First-principles data

formula, symmetry, theory, G_Hill [GPa], Young's modulus (Voigt–Reuss–Hill average) [GPa], single-crystal elastic constant C11 [GPa], single-crystal elastic constant C12 [GPa], single-crystal elastic constant C13 [GPa], single-crystal elastic constant C33 [GPa]
GeHfP, P4/nmm, PET-MAD-S 1.6 (machine-learned potential), 67.94, 170.4, 217.8, 61.33, 63.86, 225.1